Computed values

Q: What does DFT-r2SCAN give for Zn2MgO3 in Imm2?
A: The frequency of the strongest Raman-active phonon is 168 1/cm, the percentage contribution of the strongest mode to the total integrated Raman intensity is 35, the Raman efficiency (strongest line) is 11 ×10⁻⁹ per cm per sr, the total Raman scattering efficiency is 31 ×10⁻⁹ per cm per sr and the average electronic dielectric constant is 3.70.

Task: estimate the r2SCAN+rVV10 result for Fm-3m Pd(100) on 4H SiC(11-20).
Answer: shortest distance across the interface 2.06 Å and dipole potential step across the interface -0.181 eV